Calculated properties

| crystal | space group | functional | worst-axis ρ0λ [×10⁻¹⁶ Ω m²] | spin polarization of the current [%] |
|---|---|---|---|---|
| Ti₂NbAuC | P4/mmm | r2SCAN meta-GGA | 19.1 | -16 |